Computed values

Compound & Symmetry & Functional & Bandgap calculated using HSE06 with SOC [eV] & Spin splitting at the top of the valence band with the HSE06 hybrid functional [meV] & Coefficient of the k-linear term in the valence-band-edge spin splitting calculated with HSE06 [eV Å] & HSE06 Rashba fraction of the VBM spin texture [%] & HSE06 spin splitting at the conduction band minimum [meV] & HSE06 linear spin-splitting constant α_CBM [eV Å] \\
\hline
CdIn2GeN4 & I-42m & HSE06 with spin-orbit coupling & 1.16 & 0.000 & 0.04 & 0.00 & 0.000 & 0.02 \\